Computed values

| Compound | Space group | Method | Result |
|---|---|---|---|
| SrAg<sub>3</sub>Ga<sub>3</sub> | R-3m | DFT (r2SCAN) | unit-cell volume (hexagonal axes, 42 atoms) 859.3 Å³ |
| Mn<sub>2</sub>SiO<sub>6</sub> | Pbcn | r2SCAN+U | cell volume 310.3 Å³; number of formula units Z 4; volume per atom 8.620 Å³ |
| Ti<sub>2</sub>NbCN<sub>2</sub> | I4mm | r2SCAN+SOC | volume of the unit cell (Z = 2) 121.8 Å³ |
| CrB-type ZrAl | Cmcm | DFT (PBEsol) | unit cell volume 153.8 Å³; number of atoms in the cell 8 |
| Ge3Sn | P3m1 | DFT (PBEsol) | unit cell volume (8 atoms) 205.6 Å³; volume per atom 25.71 Å³ |
| Ni<sub>3</sub>Pd | C2/m | MACE-MPA-0 (machine-learned potential) | unit cell volume 194.0 Å³; number of atoms in the cell 16 |
| NbW<sub>3</sub>Se<sub>4</sub>Te<sub>4</sub> | Pm | optB88-vdW | volume of the unit cell 296.7 Å³; number of formula units Z 1 |
| Ag<sub>2</sub>CdSnTe<sub>4</sub> | I-42m | DFT (r2SCAN) | unit cell volume (16 atoms) 543.4 Å³ |
| SiNiGe | Pnma | DFT (PBEsol) | cell volume 170.0 Å³; number of formula units Z 4 |
| Si5C5H2 | P-3m1 | r2SCAN+rVV10 | unit cell volume 245.3 Å³; number of formula units Z 2; volume per atom 10.22 Å³ |
| K<sub>5</sub>Ba<sub>2</sub>Sb<sub>3</sub> | I4/mmm | DFT-LDA | unit-cell volume (20 atoms) 811.2 Å³ |
| TaAs | F-43m | WC | cell volume V 188.7 Å³; number of atoms in the cell 8; volume per atom 23.59 Å³ |